Crystal, Space group, System, Theory, Reflectance difference between polarizations at 633 nm [points], Redness minus yellowness (a* − b*)
LiMg4Pd4GeSb3, R3m, "wavelength: 633, thickness: 10", PBEsol, 4, 17
LaSm2Th4N7, P63/mmc, -, r2SCAN, 21, 39
Sm6Bi2O7, P-4m2, -, r2SCAN, 25, 37